r2SCANh gives PdBe7Sn8As16 (I-4) an average volume per atom of 22 Å³/atom.

r2SCAN+rVV10 with HSE06 band edges gives Hf3Ge2 (110) [P4/mbm]/GaSe (0001) [P6_3/mmc] (remark: this method failed a lab check: a barrier's change between two metals on one substrate) an n-type Schottky barrier height of 1.37 eV and a p-type Schottky barrier height of 0.42 eV.